r2SCAN with HSE06 band edges predicts that ZrO2 with a La3Pt metal gate (remark: a learned potential made the glass; doubtful) has a Schottky barrier Φp of 4.37 eV.